Mo2 Ni3 P1 [No. 227] / DFT-r2SCAN / volume: 13.5 Å³/atom
Ni1 Ru1 Sr2 Zn6 [No. 166] / DFT-r2SCAN / states at the Fermi level: 0.39 per eV per atom